{"compound": "AgScSe₂", "space_group": "P2₁2₁2₁, no. 19", "method": "strained cells' levels (r2SCAN, without spin-orbit coupling)", "holes' deformation potential [eV]": 1.5}
{"compound": "AgSnO(AsO4)", "space_group": "C2/c", "system": "self-trapped hole", "method": "r2SCAN", "trapping energy [eV]": 0.68, "level above valence band [eV]": 1.53, "distortion energy [eV]": 0.85, "hopping barrier [eV]": 0.27}
{"compound": "Ce₂Ni₃Os", "space_group": "R3̄m, no. 166", "method": "r2SCAN", "reflectance (450 nm) [%]": 58, "reflectance (550 nm) [%]": 64, "reflectance (633 nm) [%]": 65, "reflectance (650 nm) [%]": 64}
{"compound": "TlMg₂In₂Cl₇", "space_group": "C2/m, no. 12", "method": "r2SCAN+rVV10 shifted to the HSE06 gap", "refractive index at long wavelengths": 1.97, "electronic permittivity": 3.90, "refractive index at 589 nm": 2.04, "birefringence at long wavelengths": 0.016, "birefringence at 589 nm": 0.018, "Abbe number": 20}
{"compound": "Y₂Co₃Al₁₄", "space_group": "P6₃/mmc, no. 194", "method": "r2SCAN", "volume [Å³ per atom]": 16}
{"compound": "amorphous Al₂₄.₈B₁₈O₄₃.₅N₁₃.₇", "method": "r2SCAN", "remark": "a learned potential made the glass", "static dielectric constant": 7.409}
{"compound": "TiAs2Te6", "space_group": "C2/m", "method": "r2SCAN+rVV10", "permittivity at 633 nm (ε1)": 5.8, "permittivity at 633 nm (ε2)": 14}
{"compound": "SrPdPtAl₅", "space_group": "Imm2, no. 44", "method": "r2SCAN", "width of hyperbolic range [eV]": 0.00, "mean interband ε2 from 800 to 2500 nm": 35}